- ZnSnCSe (I212121, #24): DFT-r2SCAN heat of formation 0.19 eV/atom
- CdSb2 (I4122, #98), -1.5% biaxial strain parallel to (110): DFT-PBEsol (remark: without LO-TO splitting) top zone-centre optical mode 173 1/cm